r2SCAN run on tetragonal Fe5SiB2 (I4/mcm) finished: magnetic moment at the Si site = -0.11 μ_B, magnetic moment at the B site = -0.10 μ_B
r2SCAN run on cubic Mn2TaGa (Fm-3m) finished: magnetic moment at the Mn site = 3.13 μ_B, magnetic moment at the Ta site = -0.82 μ_B, magnetic moment at the Ga site = -0.06 μ_B